Computed values

At the PBEsol+DMFT at 600 K level, DyVO3 (space group Pnma) (remark: 4f levels left out) shows a magnetic-ion character at the poorer band edge in DMFT, set to 0 if gapless or if a wide band determines the gap of 85 %.
According to PBEsol+DMFT at 600 K with a fixed double counting, Ni3Pd5Ag (space group I4mm, tetragonal) (double counting: fixed, bands: pbesol, kelvin: 600) has a magnetic-ion character at the poorer band edge in DMFT, set to 0 if gapless or if a wide band determines the gap of 0.00 %.
At the PBEsol+DMFT at 600 K with a fixed double counting level, L11 NiCu (space group R-3m, rhombohedral) shows a magnetic-ion character at the poorer band edge in DMFT, set to 0 if gapless or if a wide band determines the gap of 0.00 %.
At the PBEsol+DMFT at 600 K with a fixed double counting level, Fe5Ni7 (space group C2/m, monoclinic) shows a magnetic-ion character at the poorer band edge in DMFT, set to 0 if gapless or if a wide band determines the gap of 0.00 % and a DMFT average long-lived local moment per Fe atom of 2.19 μB.
At the PBEsol+DMFT at 600 K with a fixed double counting level, CoNi (space group P-6m2, hexagonal) (double counting: fixed, bands: pbesol, kelvin: 600) shows a magnetic-ion character at the poorer band edge in DMFT, set to 0 if gapless or if a wide band determines the gap of 0.00 %.
At the PBEsol+DMFT at 600 K with a fixed double counting level, Ta3AlC2 (space group P63/mmc, hexagonal) shows a magnetic-ion character at the poorer band edge in DMFT, set to 0 if gapless or if a wide band determines the gap of 0.00 %.
According to r2SCAN+DMFT at 600 K with a fixed double counting, LiCo2Ga (space group I4/mmm, tetragonal) (double counting: fixed, bands: r2scan, kelvin: 600) has a magnetic-ion character at the poorer band edge in DMFT, set to 0 if gapless or if a wide band determines the gap of 0.00 %.
According to PBEsol+DMFT at 600 K with a fixed double counting, G-phase Ti6Co7Al16 has a magnetic-ion character at the poorer band edge in DMFT, set to 0 if gapless or if a wide band determines the gap of 0.00 %.
At the r2SCAN+DMFT at 600 K level, Bi2NiO6 (space group P42/mnm, tetragonal) (double counting: following, bands: r2scan, kelvin: 600) shows a magnetic-ion character at the poorer band edge in DMFT, set to 0 if gapless or if a wide band determines the gap of 0.00 %.
According to PBEsol+DMFT at 600 K with a fixed double counting, YNi2 (space group Fd-3m) has a magnetic-ion character at the poorer band edge in DMFT, set to 0 if gapless or if a wide band determines the gap of 0.00 %.
At the PBEsol+DMFT at 600 K with a fixed double counting level, SnVO4 (space group Cmmm, orthorhombic) (double counting: fixed, bands: pbesol, kelvin: 600) shows a magnetic-ion character at the poorer band edge in DMFT, set to 0 if gapless or if a wide band determines the gap of 85 %.
At the PBEsol+DMFT at 600 K with a fixed double counting level, Ta8Mn7In5 (space group P4/mmm) (double counting: fixed, bands: pbesol, kelvin: 600) shows a magnetic-ion character at the poorer band edge in DMFT, set to 0 if gapless or if a wide band determines the gap of 0.00 %.
At the r2SCAN+DMFT at 600 K with a fixed double counting level, Hf6NiGa2 (space group P-62m, hexagonal) shows a magnetic-ion character at the poorer band edge in DMFT, set to 0 if gapless or if a wide band determines the gap of 0.00 %.
According to r2SCAN+DMFT at 600 K with a fixed double counting, FeBi2 (space group I4/mcm, tetragonal) has a magnetic-ion character at the poorer band edge in DMFT, set to 0 if gapless or if a wide band determines the gap of 0.00 %.
At the r2SCAN+DMFT at 600 K with a fixed double counting level, Ba4TiNb3O12 (space group Im-3m) (double counting: fixed, bands: r2scan, kelvin: 600) shows a magnetic-ion character at the poorer band edge in DMFT, set to 0 if gapless or if a wide band determines the gap of 0.00 %.
At the r2SCAN+DMFT at 600 K with a fixed double counting level, ZrFe3Co8Al4 (space group I4/mmm, tetragonal) (double counting: fixed, kelvin: 600) shows a magnetic-ion character at the poorer band edge in DMFT, set to 0 if gapless or if a wide band determines the gap of 0.00 %.